r2SCAN+U run on CuMnF6 (space group P-1, triclinic) finished: formation energy = -2.28 eV/atom
PET-OMat-S (machine-learned potential) run on V5Ag7 (space group C2/m, monoclinic) finished: formation energy = 0.35 eV/atom
r²SCAN run on BaCdBiF (space group P4/nmm, tetragonal) finished: formation energy = -1.94 eV/atom
r2SCAN-L run on Mg3CdO4 (space group P-6m2) finished: formation energy = -2.34 eV/atom
r2SCAN+rVV10 run on Cs3BiCl6 (space group C2/c) finished: formation energy = -1.98 eV/atom
GGA-PBEsol run on AuAg3In8 (space group Pm-3m, cubic) finished: formation energy = -0.09 eV/atom
r²SCAN run on Ti4NiAg (space group P4/mmm) finished: formation energy = -0.17 eV/atom
r2SCAN+rVV10 run on BaSrMgAsP (space group Cmc21, orthorhombic) finished: formation energy = -1.22 eV/atom
r2SCAN+rVV10 run on C15H13NO3 (space group P-1) finished: formation energy = -0.20 eV/atom
r²SCAN run on Mg2Sn (space group P-62m, hexagonal) finished: formation energy = -0.18 eV/atom [expt.: Mg2Sn (antifluorite, Fm-3m): formation enthalpy = -76.57 kJ/mol, or -0.2645 eV/atom (300 K)]
r²SCAN run on Pu2C3-type Y2C3 finished: formation energy = -0.39 eV/atom
r²SCAN run on Y2GaSbO7 (space group Imma, orthorhombic) finished: formation energy = -2.82 eV/atom
r²SCAN run on Ti37S40 (space group P-6m2, hexagonal) finished: formation energy = -1.62 eV/atom
r²SCAN run on Pd4H3 (space group Cmmm, orthorhombic) finished: formation energy = -0.06 eV/atom
DFT-LDA run on Li2CdSnSe2Te2 (space group C2, monoclinic) finished: formation energy = -0.63 eV/atom
SOGGA run on Ta2NiAl3 (space group P63/mmc, hexagonal) finished: formation energy = -0.48 eV/atom